First-principles data

Compound  Symmetry  Theory  Result
SrZnOS  Cmc21  r2SCAN meta-GGA  electron density of states mass 0.30 m_e; effective density of conduction states at 300 K 4.1e+18 per cm³; distance to the next conduction band 1.48 eV; hole mass 1.4 m_e; hole density of states mass 2.0 m_e; effective density of valence states at 300 K 7.3e+19 per cm³
C2H12FFeN6O8S2  C2/c  r2SCAN+rVV10  electron density of states mass 18 m_e; effective density of conduction states at 300 K 1.9e+21 per cm³; distance to the next conduction band of its spin 0.06 eV; hole mass 12 m_e; hole density of states mass 13 m_e; effective density of valence states at 300 K 1.1e+21 per cm³
CaMn(CO3)2  R-3  r2SCAN+U  electron density of states mass 1.8 m_e; effective density of conduction states at 300 K 6.1e+19 per cm³; distance to the next conduction band of its spin 0.24 eV; hole mass 15 m_e; hole density of states mass 16 m_e; effective density of valence states at 300 K 1.7e+21 per cm³
SrCrTeO6  P-31c  r2SCAN meta-GGA  electron density of states mass 19 m_e; effective density of conduction states at 300 K 2.1e+21 per cm³; distance to the next conduction band of its spin 0.00 eV; hole mass 12 m_e; hole density of states mass 9.6 m_e; effective density of valence states at 300 K 7.5e+20 per cm³
BiGa2Al(BO3)4  C2  r2SCAN meta-GGA  electron density of states mass 1.7 m_e; effective density of conduction states at 300 K 5.6e+19 per cm³; distance to the next conduction band 0.62 eV; hole mass 2.0 m_e; hole density of states mass 3.3 m_e; effective density of valence states at 300 K 1.5e+20 per cm³
C14H9ClN2O2S  P-1  r2SCAN+rVV10  electron density of states mass 10 m_e; effective density of conduction states at 300 K 8.2e+20 per cm³; distance to the next conduction band 0.04 eV; hole mass 21 m_e; hole density of states mass 15 m_e; effective density of valence states at 300 K 1.4e+21 per cm³
C17H12FNO3  P21  r2SCAN+rVV10  electron density of states mass 5.9 m_e; effective density of conduction states at 300 K 3.6e+20 per cm³; distance to the next conduction band 0.00 eV; hole mass 7.1 m_e; hole density of states mass 8.7 m_e; effective density of valence states at 300 K 6.5e+20 per cm³
TlH3F4  R-3c  r2SCAN meta-GGA  electron density of states mass 1.5 m_e; effective density of conduction states at 300 K 4.8e+19 per cm³; distance to the next conduction band 0.43 eV; hole mass 1.8 m_e; hole density of states mass 1.8 m_e; effective density of valence states at 300 K 6.1e+19 per cm³
Na3NdPm2Te6  C2/m  r2SCAN+rVV10  electron density of states mass 1.1 m_e; effective density of conduction states at 300 K 3e+19 per cm³; distance to the next conduction band 0.29 eV; hole mass 0.61 m_e; hole density of states mass 1.1 m_e; effective density of valence states at 300 K 3e+19 per cm³
HfO2  C2/m  r2SCAN meta-GGA  electron density of states mass 1.3 m_e; effective density of conduction states at 300 K 3.8e+19 per cm³; distance to the next conduction band 0.91 eV; hole mass 2.3 m_e; hole density of states mass 2.7 m_e; effective density of valence states at 300 K 1.1e+20 per cm³
RhAsTe  P213  r2SCAN meta-GGA  electron density of states mass 4.7 m_e; effective density of conduction states at 300 K 2.6e+20 per cm³; distance to the next conduction band 0.00 eV; hole mass 0.32 m_e; hole density of states mass 1.7 m_e; effective density of valence states at 300 K 5.5e+19 per cm³
Na2PbMgF6  R3  r2SCAN meta-GGA  electron density of states mass 0.94 m_e; effective density of conduction states at 300 K 2.3e+19 per cm³; distance to the next conduction band 1.79 eV; hole mass 7.1 m_e; hole density of states mass 16 m_e; effective density of valence states at 300 K 1.7e+21 per cm³
AgPd(BF4)F2  P1  r2SCAN meta-GGA  electron density of states mass 17 m_e; effective density of conduction states at 300 K 1.8e+21 per cm³; distance to the next conduction band 2.19 eV; hole mass 6.3 m_e; hole density of states mass 11 m_e; effective density of valence states at 300 K 9.7e+20 per cm³
LaTa2O5N  P21  r2SCAN meta-GGA  electron density of states mass 1.7 m_e; effective density of conduction states at 300 K 5.3e+19 per cm³; distance to the next conduction band 0.16 eV; hole mass 5.3 m_e; hole density of states mass 5.0 m_e; effective density of valence states at 300 K 2.8e+20 per cm³
LaTiF7  P21/c  r2SCAN meta-GGA  electron density of states mass 25 m_e; effective density of conduction states at 300 K 3.2e+21 per cm³; distance to the next conduction band 0.00 eV; hole mass 15 m_e; hole density of states mass 14 m_e; effective density of valence states at 300 K 1.4e+21 per cm³
SrNi2F6  P-31m  r2SCAN+U  electron density of states mass 10 m_e; effective density of conduction states at 300 K 8.3e+20 per cm³; distance to the next conduction band of its spin 0.02 eV; distance to the conduction bottom of the other spin 0.35 eV; hole mass 16 m_e; hole density of states mass 13 m_e
HgBeSe2  P-4m2  r2SCAN meta-GGA  electron density of states mass 0.12 m_e; effective density of conduction states at 300 K 1e+18 per cm³; distance to the next conduction band 2.38 eV; hole mass 0.60 m_e; hole density of states mass 1.2 m_e; effective density of valence states at 300 K 3.2e+19 per cm³
NaNpSn2Cl8  P-1  r2SCAN+rVV10  electron density of states mass 11 m_e; effective density of conduction states at 300 K 9e+20 per cm³; distance to the next conduction band of its spin 0.08 eV; distance to the conduction bottom of the other spin 0.42 eV; hole mass 16 m_e; hole density of states mass 6.8 m_e
MoTeS  R3m  r2SCAN+rVV10  electron density of states mass 2.1 m_e; effective density of conduction states at 300 K 7.4e+19 per cm³; distance to the next conduction band 0.83 eV; hole mass 0.98 m_e; hole density of states mass 1.0 m_e; effective density of valence states at 300 K 2.5e+19 per cm³
SrIrF5  C2/c  r2SCAN meta-GGA  electron density of states mass 6.4 m_e; effective density of conduction states at 300 K 4.1e+20 per cm³; distance to the next conduction band 1.36 eV; hole mass 4.8 m_e; hole density of states mass 9.6 m_e; effective density of valence states at 300 K 7.5e+20 per cm³
RaMnO2  P3121  r2SCAN+U  electron density of states mass 0.51 m_e; effective density of conduction states at 300 K 9.2e+18 per cm³; distance to the next conduction band of its spin 0.53 eV; hole mass 8.9 m_e; hole density of states mass 8.8 m_e; effective density of valence states at 300 K 6.5e+20 per cm³
GdAu2(SO4)4  C2/m  r2SCAN meta-GGA  electron density of states mass 9.1 m_e; effective density of conduction states at 300 K 6.9e+20 per cm³; distance to the next conduction band of its spin 0.20 eV; distance to the conduction bottom of the other spin 0.01 eV; hole mass 4.3 m_e; hole density of states mass 2.9 m_e
U2TaS6  P21/c  r2SCAN meta-GGA  electron density of states mass 5.5 m_e; effective density of conduction states at 300 K 3.2e+20 per cm³; distance to the next conduction band of its spin 0.00 eV; hole mass 2.2 m_e; hole density of states mass 4.9 m_e; effective density of valence states at 300 K 2.7e+20 per cm³
Sc3BS6  Cmc21  r2SCAN meta-GGA  electron density of states mass 1.9 m_e; effective density of conduction states at 300 K 6.8e+19 per cm³; distance to the next conduction band 0.40 eV; hole mass 0.82 m_e; hole density of states mass 2.3 m_e; effective density of valence states at 300 K 8.6e+19 per cm³